Computed values

Q: What does DFT (r2SCAN) give for tetragonal GdNa2O4Y (space group I-4m2, tetragonal)?
A: The theoretical least direct gap is 4.69 eV.

Task: estimate the DFT (r2SCAN) result for tetragonal FeSc2Y (space group P4/mmm, tetragonal).
Answer: magnetisation 0.080 T and spin polarisation at Fermi level -19 %

Task: estimate the r2SCAN+rVV10 result for La6Si2Te3S (space group C2/m).
Answer: reflectance (450 nm) 30 %, reflectance (550 nm) 29 %, reflectance (633 nm) 28 % and reflectance (650 nm) 28 %

Q: What does r2SCAN+rVV10 give for monoclinic Cs3La2ScSe6 (space group C2/m, monoclinic)?
A: The mean Bader charge (Cs) is 0.77 e, the mean Bader charge (La) is 1.85 e, the mean Bader charge (Sc) is 1.84 e and the mean Bader charge (Se) is -1.31 e.